Calculated properties

Formula & Space group & Method & Result \\
\hline
BiNbO4 & P-1 & r2SCAN & maximum directional lattice thermal conductivity at 300 K from the Boltzmann transport equation with r2SCAN 2.07 W/(m K) \\
Ga6Pu & P4/nbm & r2SCAN & cell volume per atom 19.3 Å³ per atom \\